ytterbium rhodium silicide (YbRh2Si2) (I4/mmm)
functional: DFT-r2SCAN
reflectance (450 nm): 44 %
reflectance (550 nm): 56 %
reflectance (633 nm): 55 %
reflectance (650 nm): 55 %

La4GaSeS2 (P2/m)
functional: r²SCAN+rVV10
reflectance (450 nm): 26 %
reflectance (550 nm): 30 %
reflectance (633 nm): 41 %
reflectance (650 nm): 44 %

NbFe4In (F-43m)
functional: DFT-r2SCAN
reflectance (450 nm): 53 %
reflectance (550 nm): 55 %
reflectance (633 nm): 55 %
reflectance (650 nm): 55 %

HfRuPtCu (Pmmm)
functional: DFT-r2SCAN
reflectance (450 nm): 56 %
reflectance (550 nm): 56 %
reflectance (633 nm): 54 %
reflectance (650 nm): 53 %

CuAl (Cm)
functional: DFT-r2SCAN
reflectance (450 nm): 74 %
reflectance (550 nm): 73 %
reflectance (633 nm): 73 %
reflectance (650 nm): 73 %

LaMgCoGa2 (P4/mmm)
functional: DFT-r2SCAN
reflectance (450 nm): 49 %
reflectance (550 nm): 50 %
reflectance (633 nm): 50 %
reflectance (650 nm): 50 %

BaSr2Au2 (P21/m)
functional: DFT-r2SCAN
reflectance (450 nm): 41 %
reflectance (550 nm): 59 %
reflectance (633 nm): 62 %
reflectance (650 nm): 64 %

Sr2PtGe3 (Fmmm)
functional: DFT-r2SCAN
reflectance (450 nm): 41 %
reflectance (550 nm): 42 %
reflectance (633 nm): 38 %
reflectance (650 nm): 38 %

LaAg2 (Cmcm)
functional: DFT-r2SCAN
reflectance (450 nm): 57 %
reflectance (550 nm): 58 %
reflectance (633 nm): 59 %
reflectance (650 nm): 60 %

Sc4HfCo5 (P4/mmm)
functional: DFT-r2SCAN
reflectance (450 nm): 50 %
reflectance (550 nm): 46 %
reflectance (633 nm): 43 %
reflectance (650 nm): 43 %

La2Ni2Cu3 (C2/m)
functional: DFT-r2SCAN
reflectance (450 nm): 53 %
reflectance (550 nm): 54 %
reflectance (633 nm): 55 %
reflectance (650 nm): 56 %

Pd3In (Pm-3m)
functional: DFT-r2SCAN
reflectance (450 nm): 59 %
reflectance (550 nm): 67 %
reflectance (633 nm): 68 %
reflectance (650 nm): 68 %

Ba2SrSn2Sb4 (C2/m)
functional: r²SCAN+rVV10
reflectance (450 nm): 46 %
reflectance (550 nm): 42 %
reflectance (633 nm): 42 %
reflectance (650 nm): 41 %

BiAlS2 (P3m1)
functional: r²SCAN+rVV10
reflectance (450 nm): 39 %
reflectance (550 nm): 40 %
reflectance (633 nm): 30 %
reflectance (650 nm): 28 %

Mo4Co3 (P6/mmm)
functional: DFT-r2SCAN
reflectance (450 nm): 59 %
reflectance (550 nm): 63 %
reflectance (633 nm): 67 %
reflectance (650 nm): 67 %

TcOs (P-6m2)
functional: DFT-r2SCAN
reflectance (450 nm): 67 %
reflectance (550 nm): 59 %
reflectance (633 nm): 55 %
reflectance (650 nm): 55 %

La4AgZn (P4/mmm)
functional: DFT-r2SCAN
reflectance (450 nm): 59 %
reflectance (550 nm): 64 %
reflectance (633 nm): 62 %
reflectance (650 nm): 62 %

ZrPt9Sb2 (P4/mmm)
functional: DFT-r2SCAN
reflectance (450 nm): 60 %
reflectance (550 nm): 60 %
reflectance (633 nm): 56 %
reflectance (650 nm): 55 %

YTiGe (P4/nmm)
functional: DFT-r2SCAN
reflectance (450 nm): 51 %
reflectance (550 nm): 45 %
reflectance (633 nm): 47 %
reflectance (650 nm): 46 %

LaYbSe3 (Cmcm)
functional: r²SCAN+rVV10
reflectance (450 nm): 24 %
reflectance (550 nm): 23 %
reflectance (633 nm): 22 %
reflectance (650 nm): 21 %

Zr3Ru2Ir (P4/mmm)
functional: DFT-r2SCAN
reflectance (450 nm): 46 %
reflectance (550 nm): 46 %
reflectance (633 nm): 50 %
reflectance (650 nm): 52 %

distrontium germanide (Sr2Ge) (P63/mmc)
functional: DFT-r2SCAN
reflectance (450 nm): 52 %
reflectance (550 nm): 48 %
reflectance (633 nm): 48 %
reflectance (650 nm): 47 %

Ti3Co2Pt (P4/mmm)
functional: DFT-r2SCAN
reflectance (450 nm): 51 %
reflectance (550 nm): 47 %
reflectance (633 nm): 45 %
reflectance (650 nm): 45 %

MgAu4 (Imma)
functional: DFT-r2SCAN
reflectance (450 nm): 59 %
reflectance (550 nm): 63 %
reflectance (633 nm): 80 %
reflectance (650 nm): 82 %

HfVCAs (P63mc)
functional: DFT-r2SCAN
reflectance (450 nm): 45 %
reflectance (550 nm): 44 %
reflectance (633 nm): 49 %
reflectance (650 nm): 50 %

CaMgAu2Ga2 (P-3m1)
functional: DFT-r2SCAN
reflectance (450 nm): 45 %
reflectance (550 nm): 56 %
reflectance (633 nm): 69 %
reflectance (650 nm): 69 %

Hf2ZnSi (P21/m)
functional: DFT-r2SCAN
reflectance (450 nm): 40 %
reflectance (550 nm): 45 %
reflectance (633 nm): 46 %
reflectance (650 nm): 45 %

HfNiRhPd (Pmmm)
functional: DFT-r2SCAN
reflectance (450 nm): 61 %
reflectance (550 nm): 57 %
reflectance (633 nm): 53 %
reflectance (650 nm): 52 %

CaRhCu (Imma)
functional: DFT-r2SCAN
reflectance (450 nm): 56 %
reflectance (550 nm): 59 %
reflectance (633 nm): 60 %
reflectance (650 nm): 60 %

HfTaCAs (P-3m1)
functional: DFT-r2SCAN
reflectance (450 nm): 41 %
reflectance (550 nm): 48 %
reflectance (633 nm): 53 %
reflectance (650 nm): 54 %

Y4SbPSe2 (P2/m)
functional: r²SCAN+rVV10
reflectance (450 nm): 29 %
reflectance (550 nm): 24 %
reflectance (633 nm): 20 %
reflectance (650 nm): 19 %

Ni2In9 (P2/m)
functional: DFT-r2SCAN
reflectance (450 nm): 75 %
reflectance (550 nm): 74 %
reflectance (633 nm): 75 %
reflectance (650 nm): 75 %